DFT results

Mo2Si3C5 [R3m] was studied in PBEsol+DMFT, where its electronic heat capacity coefficient γ equals 11.43 mJ/(mol K²).